Computed values

SnCuAsTe (space group R3m, no. 160), (0001) surface plane; r2SCAN meta-GGA; adsorption energy of H by r2SCAN: 0.49 eV
Au4Cu5Pt (space group P4/mmm, no. 123); r2SCAN meta-GGA; unscreened plasma energy of free electrons: 7.30 eV; least unscreened plasma energy over polarisations: 7.18 eV; plasmonic quality −ε1/ε2 at 633 nm: 0.78; sunlight absorbed by an opaque piece: 26 %; daylight through a 10 nm film: 33 %; width of hyperbolic range: 0.00 eV
IrCoHf (space group Imma, no. 74); r2SCAN meta-GGA; mean interband ε2 from 800 to 2500 nm: 45
ZnPdIrSc (space group F-43m, no. 216); r2SCAN meta-GGA; nearest neighbours (Ir–Zn): 2.71 Å; nearest neighbours (Pd–Zn): 2.71 Å; nearest neighbours (Sc–Ir): 2.71 Å
TlAcS2 (space group R-3m); r2SCAN+rVV10; nearest neighbours (Ac–S): 2.99 Å; nearest neighbours (Tl–S): 3.29 Å
Na3Sc3ZrSe8 (space group R-3m); r2SCAN meta-GGA; calculated least direct gap: 1.35 eV
Co4Sr3BaO12 (space group P1, no. 1); r2SCAN+U; elastic constant (C24): -0.6 GPa; elastic constant (C25): -3.5 GPa; elastic constant (C26): 0.9 GPa; elastic constant (C34): 0.3 GPa; elastic constant (C35): 0.4 GPa; elastic constant (C36): -0.3 GPa
HfZrO4 (space group Pc), F on O's site next to Y on Zr's site, an ordered alloy; HSE06 hybrid DFT (remark: shallow levels aren't counted); highest stable charge: 1 e; lowest stable charge: -2 e
GaTi4Si7 (space group I-4m2, no. 119); r2SCAN meta-GGA; permittivity at 633 nm (ε1): 14; permittivity at 633 nm (ε2): 27
Cu2HgSiTe2Se2 (space group Fmm2); r2SCAN+rVV10; field gradient Vzz (Cu): 0.84 ×10²¹ V/m²; field gradient's asymmetry (Cu): 0.12; quadrupole coupling size (Cu): 4.47 MHz; highest NQR line (Cu): 2.24 MHz; field gradient Vzz (Si): 0.22 ×10²¹ V/m²
FeSi (space group Pm-3m), -2% biaxial strain in the (111) plane; HSE06 hybrid DFT; lowest optical phonon at the zone centre (negative if imaginary): 278.4 cm⁻¹
AlIn4AgSe8 (space group P-42m, no. 111); r2SCAN+rVV10 and r2SCAN; strongest infrared line: 220 cm-1; strongest infrared line's intensity: 605 km/mol; total infrared intensity: 2695 km/mol; highest polar longitudinal frequency: 370 cm-1
AcCsO2 (space group R-3m, no. 166); r2SCAN meta-GGA; field gradient Vzz (O): 0.92 ×10²¹ V/m²; field gradient's asymmetry (O): 0.00; quadrupole coupling size (O): 0.568 MHz; highest NQR line (O): 0.170 MHz
Rb2Cu2ThSe4 (space group C2/m); r2SCAN meta-GGA; volume: 27.3 Å³ per atom
MnCo8S8 (space group Fm-3m, no. 225); r2SCAN meta-GGA; mean Bader charge (Co): 0.57 e; mean Bader charge (Mn): 1.22 e; mean Bader charge (S): -0.73 e
Sr16Co7PdMo8O48 (space group P-1); r2SCAN+U; largest atomic moment: 2.63 μB; magnetisation: 0.27 T
ScMn4Si2 (space group P42/mnm); r2SCAN meta-GGA; energy of formation: -0.42 eV per atom
germanium(IV) sulfate (space group R3, no. 146); HSE06 hybrid DFT; calculated band gap: 5.01 eV
CaNa2GeCl6 (space group R3, no. 146); r2SCAN+rVV10; energy above hull: 40 meV/atom; cohesive energy: 3.59 eV/atom; density: 2.45 g/cm³
FrTlSe2O8 (space group R-3, no. 148); r2SCAN meta-GGA; energy of formation: -0.97 eV per atom
Zr3S2Se4 (space group R3, no. 146), +2% [0001] uniaxial strain, lateral dimensions fixed; GFN1-xTB (tight binding) (remark: doubtful: it relaxed to a cell whose proportions differ from the given one's by over 8%); lowest optical phonon at the zone centre (negative if imaginary): 47.97 cm⁻¹
Cr3Ti3Nb2O16 (space group P1); r2SCAN+U; electrons per atom (filled shells, O 2p): 4.9; band centre from the valence band top (filled shells, O 2p): -3.37 eV
Ni17Pu2 (space group P63/mmc, no. 194); r2SCAN meta-GGA; sizes of spin moments (with spin-orbit coupling, Pu): 4.40 μB; sizes of spin moments (with spin-orbit coupling, Ni): 0.59 μB; net spin moment (with spin-orbit coupling): 0.93 μB per formula unit
V4WRu (space group Cmmm), (100) surface, 6.3 Å film; r2SCAN+SOC; work function: 4.79 eV